{"formula": "monoclinic P1 Rh2 Sn1", "sg": "P2₁/c", "xc": "r2SCAN", "reflectivity (450 nm) [%]": 49, "reflectivity (550 nm) [%]": 53, "reflectivity (633 nm) [%]": 53, "reflectivity (650 nm) [%]": 53}
{"formula": "PdAgZn2", "sg": "P2/m", "xc": "r2SCAN", "reflectivity (450 nm) [%]": 46, "reflectivity (550 nm) [%]": 74, "reflectivity (633 nm) [%]": 85, "reflectivity (650 nm) [%]": 87}
{"formula": "monoclinic In2 Sn2 Sr3", "sg": "C2/m", "xc": "r2SCAN", "reflectivity (450 nm) [%]": 45, "reflectivity (550 nm) [%]": 47, "reflectivity (633 nm) [%]": 44, "reflectivity (650 nm) [%]": 43}
{"formula": "Y3Se2S", "sg": "P-3m1", "xc": "r2SCAN", "reflectivity (450 nm) [%]": 25, "reflectivity (550 nm) [%]": 62, "reflectivity (633 nm) [%]": 77, "reflectivity (650 nm) [%]": 79}